GaLa₃Te₆ in Cmc2₁, orthorhombic; derived from AMSET without the carriers' screening of phonons (r2SCAN's bands fitted to HSE06's, with spin-orbit coupling), and from the phonons' Boltzmann equation (r2SCAN+rVV10); n-type zT_max at 900 K with κ_lat extrapolated from 300 K 0.903